- CaIn2As2 in #166, at 600 K: r2SCAN+rVV10 κL,a 2.7 W/mK, b-direction phonon thermal conductivity kph 2.7 W/mK, c-axis lattice thermal conductivity 2.5 W/mK
- TiGeO4 in #65, at 600 K: DFT-r2SCAN lattice heat conductivity 8.7 W/mK, kL (no isotope scattering) 8.8 W/mK, lattice thermal conductivity at a crystallite size of 100 nm 7.0 W/mK, lattice heat diffusivity 2.3 mm²/s, constant-volume heat capacity 3.81 MJ/(m³ K), heat-capacity-weighted anharmonic phonon linewidth as a percentage of frequency 5.5
- RuAsO4 in #109, at 600 K: DFT-r2SCAN lattice heat conductivity 6.2 W/mK, kL (no isotope scattering) 6.2 W/mK, lattice thermal conductivity at a crystallite size of 100 nm 4.9 W/mK, lattice heat diffusivity 1.7 mm²/s, constant-volume heat capacity 3.75 MJ/(m³ K), heat-capacity-weighted anharmonic phonon linewidth as a percentage of frequency 3.4
- niobium tetrachloride (NbCl4) in #12, at 300 K: r2SCAN+rVV10 lattice heat conductivity 2.7 W/mK, kL (no isotope scattering) 2.8 W/mK, lattice thermal conductivity at a crystallite size of 100 nm 2.2 W/mK, lattice heat diffusivity 1.7 mm²/s, constant-volume heat capacity 1.56 MJ/(m³ K), heat-capacity-weighted anharmonic phonon linewidth as a percentage of frequency 2.4